Crystal	Symmetry	Case	Functional	Phonon-limited electrical resistivity at room temperature (r2SCAN, including any spin-orbit correction) [uOhm cm]	r2SCAN electron mean free path at room temperature, including any spin-orbit correction [nm]
YSr2N2	P-3m1	spin-orbit: if heavy	phonons alone in r2SCAN, at 300 K	6.18	82.9